AgCu2PS4 (space group Pmn21), point defect Cl_S, site 4b at 0.22 0.66 0.63, in the growth that favours it most; r2SCAN with HSE06 band edges; formation energy (E_F = E_g/2): 1.26 eV
Ti3CuO (space group Cmcm), (001) surface; PBEsol; surface energy per unit area: 2.24 J m-2
K2AgTaS4 (space group Fddd), electron transport; HSE06+SOC; peak thermoelectric power factor per relaxation time at 300 K: 11 ×10¹⁰ W/(m K² s); peak thermoelectric power factor per relaxation time at 600 K: 14 ×10¹⁰ W/(m K² s); peak thermoelectric power factor per relaxation time at 900 K: 15 ×10¹⁰ W/(m K² s)
BaSrBiInO6(0 1 0) slab (space group Pc); r2SCAN; surface energy per unit area: 1.18 J m-2